1. cubic Ba6Ge2ON (space group No. 225): r2SCAN+rVV10 (remark: metallic, and in good metals electrons carry most of the heat) bulk over shear modulus 1.73, longitudinal sound speed 3.74 km/s, transverse sound speed 2.14 km/s, mean sound speed 2.38 km/s, Debye temperature 225 K, minimum lattice thermal conductivity 0.45 W/(m K)